formula & symmetry & theory & result \\
\hline
Sr$_2$P$_6$O$_{17}$ & P2$_1$ & DFT (r2SCAN) & m$_e$*[010] 0.51 m_e; m$_e$* at 6° from the ab-plane normal 0.53 m_e; effective electron mass at 6° to the a direction 0.54 m_e \\
KScGe$_2$O$_6$ & C2/c & DFT (r2SCAN) & m$_e$* at 11° from the ab-plane normal 0.46 m_e; effective electron mass at 11° to the a direction 0.55 m_e; m$_e$*[010] 0.78 m_e \\
EuGaTeO6 & P312 & DFT (r2SCAN) & ab-plane effective electron mass 11 m_e; effective electron mass in the c direction 8.8 m_e \\
Ba2La2Mn4O11 & Cmmm & r2SCAN+U & effective electron mass in the c direction 0.24 m_e; electron effective mass along the a axis 2.3 m_e; m$_e$*[010] 42 m_e \\
LiScSnF$_6$ & P312 & DFT (r2SCAN) & ab-plane effective electron mass 1.3 m_e; effective electron mass in the c direction 1.4 m_e \\
ZnScInTe3 & Pnma & r2SCAN+rVV10 & m$_e$*[010] 0.50 m_e; effective electron mass in the c direction 0.60 m_e; electron effective mass along the a axis 0.77 m_e \\
FeIn$_2$Te$_4$ & I$\bar{4}$ & r2SCAN+rVV10 & ab-plane effective electron mass 1.6 m_e; effective electron mass in the c direction 1.1 m_e \\
Ba$_4$LaRu$_3$O$_{12}$ & C2/m & DFT (r2SCAN) & m$_e$*[010] 1.7 m_e; electron effective mass at 8° from the c axis 9.4 m_e; m$_e$* at 8° from the (100) plane normal 40 m_e \\
K$_2$CeScS$_4$ & P2/m & r2SCAN+rVV10 & m$_e$*[010] 0.67 m_e; effective electron mass at 3° to the a direction 0.78 m_e; m$_e$* at 3° from the ab-plane normal 1.2 m_e \\
Yb2SiS4 & P21/m & DFT (r2SCAN) & electron effective mass at 2° from the c axis 0.34 m_e; m$_e$*[010] 0.63 m_e; m$_e$* at 2° from the (100) plane normal 0.66 m_e \\
SrGeO$_3$ & R$\bar{3}$ & DFT (r2SCAN) & ab-plane effective electron mass 0.36 m_e; effective electron mass in the c direction 0.51 m_e \\
Rb₂PtCl₄F₂ & I4/mmm & r2SCAN+rVV10 & ab-plane effective electron mass 0.59 m_e; effective electron mass in the c direction 16 m_e \\
BiTaO4 & P-1 & DFT (r2SCAN) & electron effective mass at 5° from the c axis 0.64 m_e; m$_e$* at 17° from the (100) plane normal 3.0 m_e; electron effective mass at 19° from the b axis 5.6 m_e \\
Al$_2$Si$_2$O$_5$(OH)$_4$ & Cc & r2SCAN+rVV10 & m$_e$* (26° from [101]) 0.47 m_e; m$_e$*[010] 0.49 m_e; m$_e$* along [10$\bar{1}$] 0.50 m_e \\
C12H24Ba2Cl2N4NiO18 & P-1 & r2SCAN+U+rVV10 & m$_e$* at 9° from the (100) plane normal 25 m_e \\
Rb3KMo2O8 & P-3m1 & DFT (r2SCAN) & ab-plane effective electron mass 4.1 m_e; effective electron mass in the c direction 5.7 m_e \\